Simulation summary

delafossite CuGaO2 in R-3m, Cu on Ga's site
functional: DD-RSH-CAM
remark: further charges may be stable
(0/1−) level relative to the valence band maximum: 0.22 eV
(0/1−) level's depth below the conduction band minimum: 2.95 eV

orthorhombic BaAl₄O₇ (barium aluminum oxide) in Pmn2₁, #31, Si-on-Al substitution, Wyckoff position 4b at (0.12, 0.68, 0.48)
functional: HSE06
(1+/1−) level relative to the valence band maximum: 5.69 eV
(1+/1−) level's depth below the conduction band minimum: 0.37 eV

orthorhombic ZnBaTe₂O₇ in Ama2, #40, Te vacancy defect, Wyckoff position 4b at (0.25, 0.43, 0.25)
functional: DD-RSH-CAM
(2+/1+) level relative to the valence band maximum: 0.59 eV
(2+/1+) level's depth below the conduction band minimum: 4.60 eV
(1+/0) level relative to the valence band maximum: 2.69 eV
(1+/0) level's depth below the conduction band minimum: 2.50 eV

cubic Y₃ScO₆ (yttrium scandium oxide) in Ia3̄, #206, native Sc interstitial
functional: r²SCAN with HSE06 band edges
(0/1−) level relative to the valence band maximum: 4.83 eV
(0/1−) level's depth below the conduction band minimum: 0.54 eV
(1−/2−) level relative to the valence band maximum: 5.12 eV
(1−/2−) level's depth below the conduction band minimum: 0.25 eV
(2−/3−) level relative to the valence band maximum: 5.32 eV
(2−/3−) level's depth below the conduction band minimum: 0.04 eV

beta-lutetium pyrosilicate, As-on-Si substitution
functional: r²SCAN with HSE06 band edges
(1+/1−) level relative to the valence band maximum: 3.81 eV
(1+/1−) level's depth below the conduction band minimum: 2.73 eV
(1−/3−) level relative to the valence band maximum: 6.00 eV
(1−/3−) level's depth below the conduction band minimum: 0.54 eV

Sr2Sc2(B2O5)(BO3)2 in P-1, O vacancy, site 2i at 0.04 0.24 0.56
functional: r²SCAN with HSE06 band edges
(2+/0) level relative to the valence band maximum: 3.76 eV
(2+/0) level's depth below the conduction band minimum: 2.71 eV
(0/1−) level relative to the valence band maximum: 5.36 eV
(0/1−) level's depth below the conduction band minimum: 1.11 eV
(1−/2−) level relative to the valence band maximum: 5.61 eV
(1−/2−) level's depth below the conduction band minimum: 0.85 eV

orthorhombic AuLaBaTeSe₂ in Cmcm, #63, Y-on-Ba substitution
functional: r²SCAN+rVV10 with HSE06 band edges
(1+/1−) level relative to the valence band maximum: 1.19 eV
(1+/1−) level's depth below the conduction band minimum: 0.58 eV

Hg3Se2Cl2 in I213, interstitial Cl
functional: r²SCAN+rVV10 with HSE06 band edges
(1+/1−) level relative to the valence band maximum: 2.10 eV
(1+/1−) level's depth below the conduction band minimum: 0.79 eV

rhombohedral Sc₆TeO₁₂ in R3̄, #148, Mg-on-Sc substitution
functional: r²SCAN with HSE06 band edges
remark: further charges may be stable
(0/1−) level relative to the valence band maximum: 1.18 eV
(0/1−) level's depth below the conduction band minimum: 4.22 eV

MgP2O6 in C2/c, Li on Mg's site, site 4c at 0.25 0.25 0
functional: DD-RSH-CAM
remark: further charges may be stable
(0/1−) level relative to the valence band maximum: 3.15 eV
(0/1−) level's depth below the conduction band minimum: 7.54 eV

monoclinic CaTa₂O₂₁P₆ in C2/m, #12, Ti-on-Ta substitution, Wyckoff site 4g, x = 0, y = 0.24, z = 0
functional: r²SCAN with HSE06 band edges
remark: further charges may be stable
(0/1−) level relative to the valence band maximum: 1.79 eV
(0/1−) level's depth below the conduction band minimum: 3.03 eV

monoclinic calcium metavanadate in C2/m, #12, vanadium-on-Ca antisite defect
functional: HSE06
(3+/2+) level relative to the valence band maximum: 0.66 eV
(3+/2+) level's depth below the conduction band minimum: 3.85 eV
(2+/1+) level relative to the valence band maximum: 1.85 eV
(2+/1+) level's depth below the conduction band minimum: 2.65 eV
(1+/0) level relative to the valence band maximum: 3.47 eV
(1+/0) level's depth below the conduction band minimum: 1.04 eV